Calculated properties

[DFT-PBEsol] Mo₆RuCo in No. 200, on the lattice of V6RuCo (remark: doubtful): electron-phonon coupling constant λ = 1.505, electrons' mean free path at 300 K = 1.362 nm